DFT results

## Cs2RbInF4 (P2/m)
vdW-DF2 results
unit cell volume: 207.7 Å³
number of atoms in the cell: 8
volume per atom: 25.96 Å³

## MgZn$_2$O$_3$ (Cm)
PBEsol results
cell volume V (24 atoms): 284.3 Å³